DFT-PBE predicts that Sm2Ni3Sn (space group P63/mmc) has a cell volume V (12 atoms) of 217.8 Å³.